Simulation summary

According to PBEsol, TaW (space group P4/nmm) has a mean density of states in a window of roughly ±0.2 eV centred on EF of 0.600 states/eV per atom, a mean Fermi velocity ⟨vF⟩ of 7.263 10⁵ m/s, a direction-averaged ωp of 7.638 eV, an ab-plane unscreened plasma frequency of 7.782 eV, a bare c-axis plasma frequency ωp,c of 7.342 eV and an orientation-averaged ρλ product of 7.119 10⁻¹⁶ Ω m². At the PBEsol level, cubic zirconium trialuminide (space group Pm-3m, #221) (with the lattice vectors of ZrIr3) shows a mean density of states in a window of roughly ±0.2 eV centred on EF of 0.406 states/eV per atom and a mean Fermi velocity ⟨vF⟩ of 7.825 10⁵ m/s. At the LDA level, monteponite (cadmium monoxide) (remark: doubtful) shows a mean density of states in a window of roughly ±0.2 eV centred on EF of 0.045 states/eV per atom. At the vdW-DF2 level, ScPd2Ga (space group Fm-3m) shows a mean density of states in a window of roughly ±0.2 eV centred on EF of 0.565 states/eV per atom and a mean Fermi velocity ⟨vF⟩ of 5.925 10⁵ m/s. At the vdW-DF-C09 level, LaAuSn (space group P63mc) (on the lattice of LaAuGe) (remark: doubtful) shows a mean density of states in a window of roughly ±0.2 eV centred on EF of 0.149 states/eV per atom. According to LDA, B11 ZrAg (space group P4/nmm, #129) (P = 6 GPa) has a mean density of states in a window of roughly ±0.2 eV centred on EF of 0.539 states/eV per atom and a mean Fermi velocity ⟨vF⟩ of 5.185 10⁵ m/s. At the r2SCAN level, rock-salt TiN (space group Fm-3m) shows a mean density of states in a window of roughly ±0.2 eV centred on EF of 0.407 states/eV per atom, a mean Fermi velocity ⟨vF⟩ of 7.312 10⁵ m/s, a direction-averaged ωp of 7.844 eV and an orientation-averaged ρλ product of 6.046 10⁻¹⁶ Ω m². Experimentally, it has a plasma energy of 7 eV.